Calculated properties

β-MnO2 [P42/mnm], element: Mn | PBEsol+U+V | mean linear-response U 7.71 eV | linear-response inter-site V averaged over the ligands 1.44 eV | d-orbital contribution to the valence band maximum from PBEsol+U+V 0.00 %